Computed values

crystal, space group, system, functional, remark, result
Zn3Cd3SeTe5, P3m1, at 1 GPa, PET-MAD-S 1.6 (machine-learned potential), -, frequency of the lowest Γ-point optical mode (negative values denote imaginary frequencies) 20.12 cm⁻¹
Sn3GaIn2Zn2Sr2, C2, -, r2SCAN, -, frequency of the lowest Γ-point optical mode (negative values denote imaginary frequencies) 23.99 cm⁻¹
Cd2Pb3S3Se2, Imm2, -, PBEsol, -, frequency of the lowest Γ-point optical mode (negative values denote imaginary frequencies) -35.24 cm⁻¹
rhombohedral antimony tritelluride, R-3m, -0.8% uniaxial strain along [1-100], LDA, -, frequency of the lowest Γ-point optical mode (negative values denote imaginary frequencies) 52.51 cm⁻¹
NbB3, R-3m, -, r2SCAN, -, frequency of the lowest Γ-point optical mode (negative values denote imaginary frequencies) 211.9 cm⁻¹
Pb3SnS4, C2/m, -1.5% biaxial strain in the (001) plane, PBEsol, "doubtful: differences from other cells or methods may come from unequal k-meshes, smearings or other settings", frequency of the lowest Γ-point optical mode (negative values denote imaginary frequencies) 51.30 cm⁻¹
Ti2ZnGa, P4/mmm, -, PBEsol, -, frequency of the lowest Γ-point optical mode (negative values denote imaginary frequencies) 134.7 cm⁻¹; basal-plane ρ_e-ph at 300 K 17.31 uOhm cm; phonon contribution to the c-axis resistivity at 300 K 41.86 uOhm cm; electron-phonon coupling strength λ 0.336; electron mean free path at 300 K 5.501 nm
BaHfBi2, R-3m, -, PET-OMat-S (machine-learned potential), -, frequency of the lowest Γ-point optical mode (negative values denote imaginary frequencies) 70.19 cm⁻¹